Computed values

formula, space group, theory, Wad on Ag(001) (r²SCAN+rVV10) [J m-2], wetting ratio with the silver (001) surface calculated using r2SCAN with the rVV10 van der Waals correction
ScCuS2, P3m1, r2SCAN+rVV10, 0.95, 0.37